Simulation summary

## orthorhombic BaPbO2 (space group Pbcm)
r2SCAN+rVV10 results
total spin moment: 0.00 μB per formula unit

## orthorhombic Ag2FeAs2O7 (space group Imma)
r²SCAN results
total spin moment: 0.00 μB/formula unit

## Pd5B (space group P21/c)
GGA-PBEsol results
net magnetic moment: 0.00 μB/formula unit

## cubic Hg3Pb (space group Pm-3m)
r²SCAN results
net moment per formula unit: 0.00 μB

## tetragonal Zr4NbTe4 (space group I4/m)
r²SCAN results
total magnetic moment per formula unit: 0.00 μB

## cubic EuAcPd4 (space group F-43m)
r²SCAN results
magnetic moment per formula unit: 7.21 μB

## rhombohedral NaNbN2 (space group R-3m)
r2SCAN+rVV10 results
net magnetic moment: 0.00 μB per formula unit

## cubic Bi2RuAlO6 (space group Fm-3m)
GGA-PBEsol results
remark: doubtful; another spin order may be lower
total magnetic moment: 0.56 μB/formula unit

## tetragonal GaPO4 (space group I-4)
GGA-PBEsol results
total magnetic moment per formula unit: 0.00 μB

## hexagonal Rb2Nb3Re3Te6 (space group P-6)
r²SCAN results
total magnetic moment: 0.00 μB per formula unit

## Zr2Ti3Ge5O15 (space group Pmm2)
r²SCAN results
magnetic moment: 0.00 μB per formula unit

## ScZrSb (space group I4/mmm)
r2SCAN+rVV10 results
remark: the magnetic order is undecided
magnetic moment: 0.00 μB/formula unit

## orthorhombic Mg4HgCd2ZnSb16 (space group I222)
r2SCAN+rVV10 results
net magnetic moment per formula unit: 0.00 μB

## tetragonal PdPtNi6 (space group P4/mmm)
GGA-PBEsol results
magnetic moment: 4.87 μB per formula unit

## triclinic Ag5Au4Zn2 (space group P-1)
r²SCAN results
magnetic moment: 0.00 μB/formula unit

## tetragonal TiNbO4 (space group I-4m2)
PBE+U results
net moment: 0.00 μB/formula unit

## tetragonal Mn2PtAl3 (space group P4/mmm)
BEEF-vdW results
remark: another spin order may be lower
magnetic moment: 2.94 μB/formula unit

## tetragonal HgCdTe2 (space group P-4m2)
r2SCAN+rVV10 results
magnetic moment: 0.00 μB per formula unit

## tetragonal SrPt2GeSi (space group I4mm)
r²SCAN results
net magnetic moment: 0.00 μB per formula unit

## rhombohedral Ti2Si3C3Sn2 (space group R3m)
rev-vdW-DF2 results
remark: another spin order may be lower
magnetic moment: 0.59 μB/formula unit

## rhombohedral CaLa2Ni9 (space group R3m)
r²SCAN results
magnetic moment: 1.81 μB/formula unit

## orthorhombic Cs7GaAs2 (space group Immm)
r²SCAN results
magnetic moment: 0.00 μB/formula unit

## rhombohedral La2CdAl3 (space group R-3m)
GGA-PBEsol results
magnetic moment: 0.00 μB per formula unit

## La3Fe2Sb6 (space group P2/c)
r²SCAN results
total spin moment per formula unit: 0.00 μB